First-principles data

Mg8Ir2Sn in Immm was studied in DFT (r2SCAN), where its plasma frequency equals 3.81 eV, its rms band velocity at the Fermi level equals 5.86 ×10⁵ m/s, its ρ·λ equals 21.1 ×10⁻¹⁶ Ω m², its minimum unscreened plasma frequency equals 3.02 eV, its ω<sub>p</sub>,max equals 4.27 eV and its product of bulk resistivity and mean free path (ρ<sub>0λ</sub>) along the optimal axis equals 16.2 ×10⁻¹⁶ Ω m². SrY2Sn2 in P4/mbm was studied in DFT (r2SCAN), where its plasma frequency equals 1.39 eV, its rms band velocity at the Fermi level equals 1.97 ×10⁵ m/s, its ρ·λ equals 54.7 ×10⁻¹⁶ Ω m², its minimum unscreened plasma frequency equals 1.31 eV, its ω<sub>p</sub>,max equals 1.43 eV and its product of bulk resistivity and mean free path (ρ<sub>0λ</sub>) along the optimal axis equals 53.3 ×10⁻¹⁶ Ω m². Within DFT (r2SCAN), CaRhPtSi<sub>2</sub> in I-4m2 is found to have a plasma frequency of 4.16 eV, an rms band velocity at the Fermi level of 4.77 ×10⁵ m/s, a ρ·λ of 15.3 ×10⁻¹⁶ Ω m², a minimum unscreened plasma frequency of 4.04 eV, an ω<sub>p</sub>,max of 4.39 eV and a product of bulk resistivity and mean free path (ρ<sub>0λ</sub>) along the optimal axis of 15.1 ×10⁻¹⁶ Ω m². Within DFT (r2SCAN), Ca<sub>2</sub>Ni<sub>2</sub>Zn<sub>15</sub> in R-3m is found to have a plasma frequency of 4.08 eV, an rms band velocity at the Fermi level of 5.71 ×10⁵ m/s, a ρ·λ of 18.0 ×10⁻¹⁶ Ω m², a minimum unscreened plasma frequency of 3.78 eV, an ω<sub>p</sub>,max of 4.63 eV and a product of bulk resistivity and mean free path (ρ<sub>0λ</sub>) along the optimal axis of 14.9 ×10⁻¹⁶ Ω m². Gd<sub>2</sub>Zn<sub>6</sub>Ge<sub>3</sub> in P-62m was studied in DFT (r2SCAN), where its plasma frequency equals 1.88 eV, its rms band velocity at the Fermi level equals 4.10 ×10⁵ m/s, its ρ·λ equals 61.2 ×10⁻¹⁶ Ω m², its minimum unscreened plasma frequency equals 1.73 eV, its ω<sub>p</sub>,max equals 2.15 eV and its product of bulk resistivity and mean free path (ρ<sub>0λ</sub>) along the optimal axis equals 50.4 ×10⁻¹⁶ Ω m². SrHf<sub>4</sub>S<sub>8</sub> in C2/m was studied in r2SCAN+rVV10, where its plasma frequency equals 2.99 eV, its rms band velocity at the Fermi level equals 4.97 ×10⁵ m/s, its ρ·λ equals 28.4 ×10⁻¹⁶ Ω m², its minimum unscreened plasma frequency equals 0.17 eV, its ω<sub>p</sub>,max equals 3.68 eV and its product of bulk resistivity and mean free path (ρ<sub>0λ</sub>) along the optimal axis equals 18.9 ×10⁻¹⁶ Ω m². FeNi in Pnma was studied in DFT (r2SCAN), where its plasma frequency equals 5.77 eV, its rms band velocity at the Fermi level equals 4.29 ×10⁵ m/s, its ρ·λ equals 10.7 ×10⁻¹⁶ Ω m², its minimum unscreened plasma frequency equals 5.54 eV, its ω<sub>p</sub>,max equals 5.92 eV and its product of bulk resistivity and mean free path (ρ<sub>0λ</sub>) along the optimal axis equals 9.44 ×10⁻¹⁶ Ω m². Within DFT (r2SCAN), MnCu<sub>5</sub>Al<sub>2</sub> in P4/mmm is found to have a plasma frequency of 5.60 eV, an rms band velocity at the Fermi level of 7.62 ×10⁵ m/s, a ρ·λ of 12.8 ×10⁻¹⁶ Ω m², a minimum unscreened plasma frequency of 3.89 eV, an ω<sub>p</sub>,max of 6.29 eV and a product of bulk resistivity and mean free path (ρ<sub>0λ</sub>) along the optimal axis of 10.2 ×10⁻¹⁶ Ω m². Within DFT (r2SCAN), Sc<sub>2</sub>AgIn in P4/mmm is found to have a plasma frequency of 3.77 eV, an rms band velocity at the Fermi level of 4.00 ×10⁵ m/s, a ρ·λ of 15.0 ×10⁻¹⁶ Ω m², a minimum unscreened plasma frequency of 3.56 eV, an ω<sub>p</sub>,max of 3.88 eV and a product of bulk resistivity and mean free path (ρ<sub>0λ</sub>) along the optimal axis of 14.6 ×10⁻¹⁶ Ω m². Within DFT (r2SCAN), CmTa<sub>2</sub>O<sub>7</sub> in C2/m is found to have a plasma frequency of 0.88 eV, an rms band velocity at the Fermi level of 1.38 ×10⁵ m/s, a ρ·λ of 96.4 ×10⁻¹⁶ Ω m², a minimum unscreened plasma frequency of 0.44 eV, an ω<sub>p</sub>,max of 1.24 eV and a product of bulk resistivity and mean free path (ρ<sub>0λ</sub>) along the optimal axis of 54.5 ×10⁻¹⁶ Ω m². Y<sub>4</sub>GeTe<sub>2</sub>S in P2/m was studied in r2SCAN+rVV10, where its plasma frequency equals 3.37 eV, its rms band velocity at the Fermi level equals 5.70 ×10⁵ m/s, its ρ·λ equals 26.1 ×10⁻¹⁶ Ω m², its minimum unscreened plasma frequency equals 2.45 eV, its ω<sub>p</sub>,max equals 4.03 eV and its product of bulk resistivity and mean free path (ρ<sub>0λ</sub>) along the optimal axis equals 19.3 ×10⁻¹⁶ Ω m². Within r2SCAN+rVV10, Cu2MgTe3 in P21/m is found to have a plasma frequency of 4.31 eV, an rms band velocity at the Fermi level of 8.24 ×10⁵ m/s, a ρ·λ of 25.5 ×10⁻¹⁶ Ω m², a minimum unscreened plasma frequency of 0.68 eV, an ω<sub>p</sub>,max of 7.31 eV and a product of bulk resistivity and mean free path (ρ<sub>0λ</sub>) along the optimal axis of 9.63 ×10⁻¹⁶ Ω m². Within DFT (r2SCAN), La<sub>3</sub>In<sub>4</sub> in Cmcm is found to have a plasma frequency of 1.73 eV, an rms band velocity at the Fermi level of 2.54 ×10⁵ m/s, a ρ·λ of 44.2 ×10⁻¹⁶ Ω m², a minimum unscreened plasma frequency of 1.36 eV, an ω<sub>p</sub>,max of 2.29 eV and a product of bulk resistivity and mean free path (ρ<sub>0λ</sub>) along the optimal axis of 26.6 ×10⁻¹⁶ Ω m². Sr2Rh4PtSn3 in P-4m2 was studied in DFT (r2SCAN), where its plasma frequency equals 2.76 eV, its rms band velocity at the Fermi level equals 4.32 ×10⁵ m/s, its ρ·λ equals 30.0 ×10⁻¹⁶ Ω m², its minimum unscreened plasma frequency equals 2.67 eV, its ω<sub>p</sub>,max equals 2.80 eV and its product of bulk resistivity and mean free path (ρ<sub>0λ</sub>) along the optimal axis equals 29.8 ×10⁻¹⁶ Ω m². Ba<sub>4</sub>SnBi in I4<sub>1</sub>/amd was studied in DFT (r2SCAN), where its plasma frequency equals 1.92 eV, its rms band velocity at the Fermi level equals 4.87 ×10⁵ m/s, its ρ·λ equals 70.9 ×10⁻¹⁶ Ω m², its minimum unscreened plasma frequency equals 1.85 eV, its ω<sub>p</sub>,max equals 1.95 eV and its product of bulk resistivity and mean free path (ρ<sub>0λ</sub>) along the optimal axis equals 69.0 ×10⁻¹⁶ Ω m². Within DFT (r2SCAN), WFeCo<sub>2</sub> in P4/mmm is found to have a plasma frequency of 4.37 eV, an rms band velocity at the Fermi level of 5.26 ×10⁵ m/s, a ρ·λ of 14.5 ×10⁻¹⁶ Ω m², a minimum unscreened plasma frequency of 4.03 eV, an ω<sub>p</sub>,max of 4.53 eV and a product of bulk resistivity and mean free path (ρ<sub>0λ</sub>) along the optimal axis of 13.3 ×10⁻¹⁶ Ω m².